| Compound | Symmetry | Method | Conduction-electron mean free path at 300 K [nm] |
|---|---|---|---|
| YAuAgMg | F4̄3m | DFT (r2SCAN) | 5.164 |